Task: estimate the MACE-MPA-0 (machine-learned potential) result for Ru5V (Cmmm).
Answer: G_VRH 143.7 GPa, Young's modulus (Voigt–Reuss–Hill average) 369.0 GPa, Hill-averaged Poisson ratio 0.284, longitudinal wave velocity of the polycrystalline aggregate 6.569 km s⁻¹, speed of sound (shear waves, polycrystal) 3.606 km s⁻¹ and ΘD (elastic) 497.3 K

Task: estimate the DFT-r2SCAN result for BaY2Si3O10 (P21/m).
Answer: B/G ratio 2.40, compressional wave velocity 6.02 km s⁻¹, transverse elastic wave velocity vt 3.12 km s⁻¹, mean sound speed 3.49 km s⁻¹, Debye temperature TD 435 K and theoretical minimum κL 1.2 W m⁻¹ K⁻¹

Q: What does r²SCAN+rVV10 give for BiZrSr (P4/nmm)?
A: The ħω_p is 1.97 eV, the Fermi-surface rms average of vF is 3.58 ×10⁵ m/s, the bulk resistivity × electron mean free path is 49.7 ×10⁻¹⁶ Ω m², the ħω_p,min is 0.44 eV, the maximum Drude plasma frequency is 2.40 eV and the ρλ product along the best axis is 33.9 ×10⁻¹⁶ Ω m².

Q: What does r²SCAN+rVV10 give for C32H22Cd2N6O14 (P-1)?
A: The shear modulus is 7.1 GPa, the Young's modulus E is 18.6 GPa, the ν is 0.31, the volumetric mass density is 1.94 g/cm^3, the incompressibility K is 13.3 GPa and the universal anisotropy index (5G_V/GR + KV/KR − 6) is 4.3.